First-principles data

formula, space group, functional, conventional cell volume [Å³], number of atoms in the cell
InGa2Al3N6, P3m1, DFT-PBEsol, 138.7, 12